Computed values

SrCu3O4 [Cmmm] by r2SCAN shifted to the HSE06 gap -> lowest photon energy with direct absorption coefficient α_dir ≥ 1 μm⁻¹ 3.36 eV, theoretical offset of the absorption onset above the band gap 0.57 eV, lowest photon energy with direct absorption coefficient α_dir ≥ 10 μm⁻¹ 3.36 eV, linear absorption coefficient (direct transitions, 589 nm) 0.00 per μm, limiting efficiency of a 0.5-micrometre-thick solar cell based on the direct absorption spectrum 1.6 %
C10H11ClN2O2S [P-1] by r2SCAN+rVV10 -> rigidity modulus 5.6 GPa, Young's modulus (Y) 14.6 GPa, Poisson ratio 0.30, theoretical density 1.55 g/cc, bulk modulus (K) 11.4 GPa, universal anisotropic index 3.7
Zn2AlO2N [Cmc2_1] by DFT-HSE06 -> ion-clamped dielectric constant 3.86, real part of the refractive index 1.96, n_max − n_min 0.018, sub-bandgap reflectance 0.106, high-frequency polarizability α∞ 7.88 Å³ per formula unit
Zn3Hg2STe4 [R3m] by PET-OMat-S (machine-learned potential) -> G_VRH 15.89 GPa, VRH-averaged elastic modulus E 42.06 GPa, elastic modulus C11 60.46 GPa, elastic modulus C12 29.57 GPa, elastic modulus C13 25.11 GPa, elastic modulus C33 78.57 GPa
K2Na2GeO4 [C2/m] by r2SCAN-L -> average volume per atom 14.6 Å^3/atom
Y2Rh2Al [C2/c] by DFT-r2SCAN -> bare intraband plasma frequency ħω_p 2.53 eV, minimum unscreened ħω_p over polarizations 1.82 eV, lowest-energy plasmon 13.37 eV, −Re(ε)/Im(ε) at a wavelength of 633 nm 0.04, solar absorptance αs (opaque) 43 %, visible light transmittance of a 10 nm film 27 %
CdAl2O4 [Pnma] by DFT-HSE06 -> theoretical smallest direct band-gap energy Eg,dir 4.45 eV, theoretical energy gap including spin-orbit interaction 4.44 eV
monoclinic Cu2SiS3 [Cc] by HSE06+SOC -> S (undoped, highest-σ direction, 900 K) -506 μV K⁻¹, undoped Seebeck coefficient along the second-best conducting direction at 900 K 636 μV K⁻¹, thermoelectric power of the undoped crystal along its least conducting principal axis at 900 K -60 μV K⁻¹
BaFe3(PO4)3(0 1 0) surface [Imma], a half layer of O termination above a half layer of BaPO2, a half layer of O and FeO2 by r2SCAN+U -> direction-averaged surface stress (tensile positive) 1.6 N/m
Zr12AgIn3 [P4/mmm] by DFT-r2SCAN -> E_form -0.21 eV per atom
Nb2W5 [R-3m], -2% isotropic strain within the (11-20) plane by DFT-PBEsol -> average volume per atom 15.8 Å^3/atom
Hf3Ti3NiSb2 [P-62m] by DFT-r2SCAN -> orbital-resolved DOS at EF for Hf 5d (eV⁻¹ per Hf atom) 0.49, orbital-resolved DOS at EF for Ti 3d (eV⁻¹ per Ti atom) 0.66, orbital-resolved DOS at EF for Ni 3d (eV⁻¹ per Ni atom) 0.26, orbital-resolved DOS at EF for Sb 5s (eV⁻¹ per Sb atom) 0.003, orbital-resolved DOS at EF for Sb 5p (eV⁻¹ per Sb atom) 0.048
NaBa3SbO6 [R-3c] by r2SCAN shifted to the HSE06 gap -> refractive index at 589 nm (E ⊥ c) 1.91, refractive index at 589 nm for light polarized along c 1.90
NiMnSe4 [P2/m] by r2SCAN+rVV10 -> orbital-resolved DOS at EF for Ni 3d (eV⁻¹ per Ni atom) 0.32, orbital-resolved DOS at EF for Mn 3d (eV⁻¹ per Mn atom) 0.23, orbital-resolved DOS at EF for Se 4p (eV⁻¹ per Se atom) 0.30
Mn2CoGe [F-43m] by DFT-HSE06 (remark: doubtful: the run may have ended in a false, metastable or unconverged electronic or spin state) -> lowest ω_opt(Γ) (< 0 if imaginary) 147.9 1/cm
CdSc2S4 [Fd-3m] by DFT-r2SCAN -> number of electrons in occupied 4d states per Cd atom 10, barycentre of the filled part of the Cd 4d band referenced to the valence band edge Ev -7.74 eV, number of electrons in occupied 3d states per Sc atom 1.6, number of electrons in occupied 3p states per S atom 4.9, barycentre of the filled part of the S 3p band referenced to the valence band edge Ev -2.05 eV
CuZn2AlTe4 [I-42m], at T = 300 K by r2SCAN+rVV10 -> median heat-carrier MFP 220 nm, median heat-carrier speed 2.0 km/s, median τ of heat-carrying phonons 110 ps
Ba3Sr2Ag2 [C2/m] by DFT-r2SCAN -> E_form -0.14 eV per atom
NaCuO [I4/mmm] by r2SCAN+SOC (remark: The holes are so heavy that they may hop rather than move in bands, which the calculation assumes) -> a-axis Seebeck coefficient αa (undoped, T = 900 K) -915 μV K⁻¹, c-axis Seebeck coefficient αc (undoped, T = 900 K) -489 μV K⁻¹
Sc2HfAl [P4/mmm] by DFT-r2SCAN -> theoretical energy gap including spin-orbit interaction 0.00 eV
LaAuS2 [C2/m], (010) surface, 4.6 Å film by PBEsol+D3(BJ) -> surface ionization potential (IP) 5.45 eV
L21 UNi2In(1 1 0) surface, film thickness 6.8 Å by DFT (LDA) -> vacuum work function 3.43 eV
SrGa4O7 (001)/silver metasilicate (001) interface by r2SCAN+rVV10 with HSE06 band edges -> VBO (SrGa4O7 relative to Ag2SiO3) -1.07 eV, CBO (SrGa4O7 relative to Ag2SiO3) 1.28 eV
Hf2RuAl3 [R-3m] by DFT-r2SCAN -> lightness (L*) 78, color coordinate a* 0.00, b* value 6, chroma in the CIE L*a*b* colour space 6